Ag2MgTe2 (P-3m1) by PET-OMAD-S (machine-learned potential) → absolute entropy at 298.15 K 230.55 J/(mol K)
AlC2InTi4 (P-6m2) by DFT (r2SCAN) → hull distance 4 meV atom⁻¹, cohesive energy 5.78 eV atom⁻¹, N(E_F) 0.30 per eV per atom, bare Sommerfeld coefficient 5.60 mJ/(mol K²), crystal density 5.14 g/cc
Ni4AlSi3 (P-6m2) by r²SCAN, harmonic, at constant volume → lattice specific heat at 298 K in the harmonic approximation (r2SCAN) 175.2 J/(mol K)
Ag2BaSb2 (P4/nmm) by r²SCAN+rVV10 → hull distance 6 meV atom⁻¹, cohesive energy 3.41 eV atom⁻¹, N(E_F) 0.33 per eV per atom, bare Sommerfeld coefficient 3.85 mJ/(mol K²), crystal density 7.39 g/cc, formation energy per atom including spin-orbit coupling -0.578 eV atom⁻¹
FeSe5Th2 (C2/c) by DFT (r2SCAN) → constant-volume heat capacity (Cv, 50 K) 84.0 J/(mol K), constant-volume heat capacity (Cv, 100 K) 152.0 J/(mol K), constant-volume heat capacity (Cv, 200 K) 185.6 J/(mol K), constant-volume heat capacity (Cv, 298 K) 192.8 J/(mol K), constant-volume heat capacity (Cv, 600 K) 197.6 J/(mol K), constant-volume heat capacity (Cv, 1000 K) 199.2 J/(mol K)
Ge2Pd2SeTe (P21) by PBEsol+DMFT → Sommerfeld parameter γ 3.306 mJ/(mol K²)
B3Mn7 (P63mc) by DFT (r2SCAN) → hull distance 105 meV atom⁻¹, cohesive energy 4.29 eV atom⁻¹, N(E_F) 0.52 per eV per atom, bare Sommerfeld coefficient 12.4 mJ/(mol K²), crystal density 6.62 g/cc
Sc2Ti2C3 (C2/m) by DFT (r2SCAN) → hull distance 50 meV atom⁻¹, cohesive energy 6.51 eV atom⁻¹, N(E_F) 0.43 per eV per atom, bare Sommerfeld coefficient 7.14 mJ/(mol K²), crystal density 4.05 g/cc
C2ScW (P63/mmc) by DFT (r2SCAN) → hull distance 19 meV atom⁻¹, cohesive energy 7.26 eV atom⁻¹, N(E_F) 0.74 per eV per atom, bare Sommerfeld coefficient 6.96 mJ/(mol K²), crystal density 9.48 g/cc, formation energy per atom including spin-orbit coupling -0.442 eV atom⁻¹
L12 AlCu3 by DFT-PBEsol → softest optical mode frequency at q = 0 (negative if unstable) 166.2 cm⁻¹, direction-averaged CLTE at 300 K 14.55 ×10⁻⁶ K⁻¹, Gruneisen gamma at 300 K 2.030, C_p at 300 K 95.92 J/(mol K), absolute entropy at 298.15 K 121.84 J/(mol K) [observed: AlCu3 (phase not stated): heat capacity 96.4 J/(mol K) (298 K)]
ErTl (Pm-3m) by DFT (r2SCAN) (remark: 4f levels left out) → hull distance 20 meV atom⁻¹, N(E_F) 0.73 per eV per atom, bare Sommerfeld coefficient 3.42 mJ/(mol K²), crystal density 11.83 g/cc, formation energy per atom including spin-orbit coupling -0.457 eV atom⁻¹
CuGa2LaMg (I-4m2) by DFT (r2SCAN) → hull distance 78 meV atom⁻¹, cohesive energy 3.50 eV atom⁻¹, N(E_F) 0.42 per eV per atom, bare Sommerfeld coefficient 4.90 mJ/(mol K²), crystal density 5.95 g/cc